{"formula": "NiVTe2", "sg": "Pmna", "xc": "r²SCAN", "enthalpy of formation [eV atom⁻¹]": -0.41}